1. Mg$_{5}$Y (P4/mmm, no. 123): optPBE-vdW V/N 24 Å³/atom
2. CdIn$_{2}$SnO$_{6}$ (R-3, no. 148): r2SCAN lowest q = 0 optical phonon frequency ν$_{opt}$ (minus sign if imaginary) 88.77 cm^-1, isotropic average of the lattice thermal conductivity tensor at 300 K 6.811 W/(m K), lattice thermal conductivity perpendicular to the c axis at 300 K 7.336 W/(m K), average lattice thermal conductivity of the isotopically pure crystal at 300 K 6.845 W/(m K)